DFT results

1. Ta14NbIr in Cmmm: DFT-r2SCAN N(E_F) including spin-orbit coupling 1.01 per eV per atom, E_coh (SOC) 7.50 eV/atom
2. Sc6AlSb2 in P-62m: DFT-r2SCAN N(E_F) including spin-orbit coupling 0.65 per eV per atom
3. Au1 Pd3 Sn1 in Cmcm, orthorhombic: DFT-r2SCAN N(E_F) including spin-orbit coupling 0.36 per eV per atom
4. Fe1 Pd2 Pt3 in Cmmm, orthorhombic: DFT-r2SCAN N(E_F) including spin-orbit coupling 0.69 per eV per atom
5. Cu1 Pt5 in C2/m, monoclinic: DFT-r2SCAN N(E_F) including spin-orbit coupling 1.08 per eV per atom, E_coh (SOC) 5.01 eV/atom
6. Au10 La1 Pt2 in Fmmm, orthorhombic: DFT-r2SCAN N(E_F) including spin-orbit coupling 0.36 per eV per atom
7. As2 Ni7 Pt1 in I4/mmm, tetragonal: DFT-r2SCAN N(E_F) including spin-orbit coupling 0.85 per eV per atom
8. PdInTiTe3 in P21/m: r2SCAN+rVV10 N(E_F) including spin-orbit coupling 0.41 per eV per atom
9. Ca1 Cu4 Pt1 in P-6m2, hexagonal: DFT-r2SCAN N(E_F) including spin-orbit coupling 0.29 per eV per atom, E_coh (SOC) 4.11 eV/atom
10. Ca4Pt in I41/amd: DFT-r2SCAN N(E_F) including spin-orbit coupling 0.62 per eV per atom, E_coh (SOC) 3.18 eV/atom
11. Al1 Bi1 Se2 in R-3m, rhombohedral: r2SCAN+rVV10 N(E_F) including spin-orbit coupling 0.14 per eV per atom
12. Au3 In2 Sr2 in Cmcm, orthorhombic: DFT-r2SCAN N(E_F) including spin-orbit coupling 0.42 per eV per atom
13. RhPtGa4 in I41/amd: DFT-r2SCAN N(E_F) including spin-orbit coupling 0.40 per eV per atom
14. Hf3 Ir2 Sc1 in Pmc21, orthorhombic: DFT-r2SCAN N(E_F) including spin-orbit coupling 0.74 per eV per atom, E_coh (SOC) 6.66 eV/atom
15. Ga4 Ir2 Sc1 Zr1 in Amm2, orthorhombic: DFT-r2SCAN N(E_F) including spin-orbit coupling 0.54 per eV per atom
16. Mn1 Pt4 Zn3 in I4/mmm, tetragonal: DFT-r2SCAN N(E_F) including spin-orbit coupling 0.20 per eV per atom, E_coh (SOC) 4.16 eV/atom
17. Er1 Pt1 Si1 in Pnma, orthorhombic: DFT-r2SCAN N(E_F) including spin-orbit coupling 0.40 per eV per atom
18. Br6 Cu2 Na1 Pb1 in C2/c, monoclinic: r2SCAN+U+rVV10 N(E_F) including spin-orbit coupling 0.24 per eV per atom
19. Ir1 Mg1 P1 in Pnma, orthorhombic: DFT-r2SCAN N(E_F) including spin-orbit coupling 0.27 per eV per atom, E_coh (SOC) 4.51 eV/atom
20. Ce1 N4 Th3 in Cmmm, orthorhombic: DFT-r2SCAN N(E_F) including spin-orbit coupling 0.47 per eV per atom
21. Ta5Mn in P4/mmm: DFT-r2SCAN N(E_F) including spin-orbit coupling 0.84 per eV per atom, E_coh (SOC) 6.80 eV/atom
22. Al1 Bi1 Y4 in F-43m, cubic: DFT-r2SCAN N(E_F) including spin-orbit coupling 0.63 per eV per atom
23. Nb5 Sn2 Ti1 in P-4m2, tetragonal: DFT-r2SCAN N(E_F) including spin-orbit coupling 1.31 per eV per atom
24. YWMnSi2 in I-4m2: DFT-r2SCAN N(E_F) including spin-orbit coupling 0.51 per eV per atom, E_coh (SOC) 5.34 eV/atom